Calculated properties

Al5PAs3Sb (Imm2), on the lattice of Ga5PAs3Sb / optB86b-vdW (remark: doubtful) / harmonic average of the effective mass of holes over crystal directions: 0.272 m0
SiH8 (I-4m2), at 0.5 GPa / vdW-DF-C09 / harmonic average of the effective mass of holes over crystal directions: 3.024 m0
strontium scandium tantalum oxide (Sr2ScTaO6) (P4/mmm) / r²SCAN (remark: doubtful) / harmonic average of the effective mass of holes over crystal directions: 0.786 m0
cadmium aluminum selenide (CdAl4Se7) (C2/c) / r²SCAN / harmonic average of the effective mass of holes over crystal directions: 0.674 m0
C4H5N3Se (P-1), on the lattice of C4H5N3S / r2SCAN+D3(BJ) (remark: doubtful) / harmonic average of the effective mass of holes over crystal directions: 2.866 m0
Ag2SnTe3 (Fdd2) / HSE06 (remark: doubtful: the gap is so narrow that the bands may be inverted) / harmonic average of the effective mass of holes over crystal directions: 0.106 m0
potassium copper cobalt hydride (K2CuCoH6) (P-3m1) / PBEsol (remark: doubtful) / harmonic average of the effective mass of holes over crystal directions: 1.818 m0
In3Al3SeSTe4 (Cm) / r2SCAN+D3(BJ) / harmonic average of the effective mass of holes over crystal directions: 0.676 m0 / enthalpy of mixing ΔH_mix from the Cm end members In3Al3S2Te4 and In3Al3Se2Te4: 0.650 meV atom⁻¹
ordered GeS1.5Se0.5 (P-3m1) / r2SCAN+D3(BJ) / harmonic average of the effective mass of holes over crystal directions: 0.515 m0
Mo2VReS8 (Imm2), -1.2% biaxial strain in the (010) plane / optB88-vdW / harmonic average of the effective mass of holes over crystal directions: 0.952 m0
Mg4MnCd3S4Te4 (Cm), +4.5% uniaxial strain along [010] / PBEsol (remark: doubtful) / harmonic average of the effective mass of holes over crystal directions: 0.842 m0
cesium potassium niobium oxide (CsK2Nb3O9) (P3m1) / LDA / harmonic average of the effective mass of holes over crystal directions: 1.737 m0
Pb6Sn2Te3SSe4 (Cm) / r²SCAN / harmonic average of the effective mass of holes over crystal directions: 0.167 m0 / enthalpy of mixing ΔH_mix from the R-3m end members Pb3SnS2Se2 and Pb3SnTe2Se2: 7.16 meV atom⁻¹
rubidium sodium iridium oxide (Rb2NaIrO6) (Fm-3m) / mBJ (remark: doubtful) / harmonic average of the effective mass of holes over crystal directions: 4.118 m0
CdZn6Se7 (R3m), -0.75% biaxial strain in the (0001) plane / r2SCAN+D3(BJ) / harmonic average of the effective mass of holes over crystal directions: 0.448 m0 / strain energy per atom: 1.045 meV atom⁻¹ / mean in-plane stress σ_∥ (positive = tensile): -0.968 GPa
iridium bismuth sulfide (IrBiS) (P213), -1.2% uniaxial strain along [001] / r²SCAN (remark: doubtful) / harmonic average of the effective mass of holes over crystal directions: 0.418 m0
magnesium zinc tungsten oxide (MgZnW2O8) (P2) / PBEsol / harmonic average of the effective mass of holes over crystal directions: 2.269 m0 / Hill-averaged shear modulus G_H: 62.49 GPa / Young's modulus E in the Hill approximation: 164.9 GPa / Poisson's ratio ν_H in the Hill approximation: 0.319 / longitudinal wave speed c_L in a polycrystal: 5.646 km/s
C30H36Br2N2O4 (P-1), at 0.5 GPa / r2SCAN+D3(BJ) (remark: doubtful: two programs disagree under rVV10) / harmonic average of the effective mass of holes over crystal directions: 2.914 m0
Cu2SiS2Se (Imm2) / HSE06 (remark: doubtful) / harmonic average of the effective mass of holes over crystal directions: 1.053 m0
Sn4Hg2S3Te3 (Pm) / r2SCAN+rVV10 / harmonic average of the effective mass of holes over crystal directions: 0.370 m0
CsAsH4 (C2) / PBEsol / harmonic average of the effective mass of holes over crystal directions: 0.700 m0
cadmium aluminate (P21/m), +2% biaxial strain in the (001) plane, other dimensions held / PBEsol / harmonic average of the effective mass of holes over crystal directions: 0.924 m0 / strain energy per atom: 12.56 meV atom⁻¹ / mean in-plane stress σ_∥ (positive = tensile): 7.987 GPa
In2S2Se (R-3m), free-standing 2D crystal, 1 layer / LDA / harmonic average of the effective mass of holes over crystal directions: 0.563 m0
beryllium mercury zinc telluride (Be2HgZnTe4) (Pmm2) / PBEsol / harmonic average of the effective mass of holes over crystal directions: 0.236 m0 / Hill-averaged shear modulus G_H: 26.35 GPa / Young's modulus E in the Hill approximation: 67.75 GPa / Poisson's ratio ν_H in the Hill approximation: 0.285 / longitudinal wave speed c_L in a polycrystal: 3.739 km/s
Ag2CdSiS2Se2 (C2) / PBEsol / harmonic average of the effective mass of holes over crystal directions: 0.992 m0 / Hill-averaged shear modulus G_H: 16.61 GPa / Young's modulus E in the Hill approximation: 45.60 GPa / median photon energy of the optical transitions: 4.611 eV / Poisson's ratio ν_H in the Hill approximation: 0.373
C4H9N7 (P21/m), at 8 GPa / r2SCAN+D3(BJ) (remark: doubtful) / harmonic average of the effective mass of holes over crystal directions: 4.320 m0
AgZn2AlSe3S (Cm) / r²SCAN / harmonic average of the effective mass of holes over crystal directions: 0.454 m0 / max. Γ phonon freq. (computed cell): 415.4 1/cm / enthalpy of mixing ΔH_mix from the I-42m end members AgZn2AlSe4 and AgZn2AlS4: 3.849 meV atom⁻¹
Ca2TeF2 (P-3m1), -1% biaxial strain in the (11-20) plane / LDA (remark: doubtful) / harmonic average of the effective mass of holes over crystal directions: 0.555 m0
magnesium mercury zinc telluride (MgHg2Zn3Te6) (Pmm2) / LDA / harmonic average of the effective mass of holes over crystal directions: 0.124 m0
Ca2Ge4Se3S3 (P2/m), on the lattice of Ca2Sn4Se3S3 / PBEsol / harmonic average of the effective mass of holes over crystal directions: 0.288 m0
lithium silver yttrium selenide (Li3AgY4Se8) (P-3m1) / LDA / harmonic average of the effective mass of holes over crystal directions: 0.328 m0
calcium aluminum selenide (CaAl2Se4) (I422) / WC (remark: doubtful) / harmonic average of the effective mass of holes over crystal directions: 0.977 m0